With r2SCAN meta-GGA, we obtain for KNa3Pb4O6 in R3, rhombohedral a total spin moment of 0.00 μB/formula unit. With r2SCAN meta-GGA, we obtain for PbTcO3 in C2/c, monoclinic a total spin moment of 0.00 μB/formula unit. Calculations on TiTaO4 in Cmmm, orthorhombic with PBEsol+U yield a total spin moment of 0.66 μB/formula unit. With r2SCAN meta-GGA, we obtain for Cs2FeAs2O7 in Cc, monoclinic a total spin moment of 0.00 μB/formula unit. With r²SCAN+U, we obtain for CaV4O8 in Cm, monoclinic a total spin moment of 0.00 μB/formula unit. Calculations on CsEuCl3 in Pnma, orthorhombic with PBE+U yield a total spin moment of 7.0 μB/formula unit. Calculations on Rb2NaVBr6 in Fm-3m, cubic with r²SCAN+U+rVV10 yield a total spin moment of 2.0 μB/formula unit. With r²SCAN+rVV10, we obtain for K2Ba2Te3 in P4/nmm, tetragonal a total spin moment of 0.00 μB/formula unit. Calculations on Pd4ZnAlI in P4/mmm, tetragonal with r2SCAN meta-GGA yield a total spin moment of 0.00 μB/formula unit. With r²SCAN+rVV10, we obtain for Tl3RhF7 in P1, triclinic a total spin moment of 0.00 μB/formula unit. Calculations on Dy3Sb2Se in Immm with r²SCAN+rVV10 (remark: 4f moments left out) yield a total spin moment of 0.00 μB/formula unit. With r2SCAN meta-GGA, we obtain for MnRhZn2 in Fm-3m a total spin moment of 0.00 μB/formula unit. With r2SCAN meta-GGA, we obtain for Ga2SbAsSe2 in P3m1, trigonal a total spin moment of 0.00 μB/formula unit. With r2SCAN meta-GGA, we obtain for NaBaMgGaS4 in I-4, tetragonal a total spin moment of 0.00 μB/formula unit. With LAK, we obtain for Pt2Fe7 in P-31m, trigonal (remark: another spin order may be lower) a total spin moment of 21.13 μB/formula unit. Calculations on Ba3Cr2O8 in R-3m, rhombohedral with r2SCAN meta-GGA (remark: other calculations of this phase find no net moment) yield a total spin moment of 2.00 μB/formula unit. Calculations on NiSc2Se5 in P-3, trigonal with r²SCAN+rVV10 yield a total spin moment of 0.00 μB/formula unit. With r²SCAN+rVV10, we obtain for CaY5Si6Te18 in P1, triclinic a total spin moment of 0.00 μB/formula unit. With r2SCAN meta-GGA, we obtain for Ta8SeS in P21/m, monoclinic a total spin moment of 0.00 μB/formula unit. Calculations on VOsGe in Cm with DFT (PBE) yield a total spin moment of 0.4 μB/formula unit. With r²SCAN+U, we obtain for BaLa4Cu4FeO13 in P4/m, tetragonal a total spin moment of 0.00 μB/formula unit. With DFT (PBEsol), we obtain for ErTaSi in P4/nmm, tetragonal (remark: 4f moments left out; the magnetic order is undecided) a total spin moment of 0.41 μB/formula unit. With r²SCAN+U+rVV10, we obtain for La2TiO5 in Pnma, orthorhombic a total spin moment of 0.00 μB/formula unit. Calculations on K8Na7RuC16 in Pm, monoclinic with r2SCAN meta-GGA (remark: the magnetic order is undecided) yield a total spin moment of 3.00 μB/formula unit.